Simulation summary

monoclinic AuBS2 (space group C2/c, #15) / r²SCAN+rVV10 / energy above the convex hull: 74 meV atom⁻¹ / energy of cohesion: 4.33 eV per atom / volumetric mass density: 5.45 g/cm^3 / energy of formation including the spin-orbit interaction: -0.253 eV per atom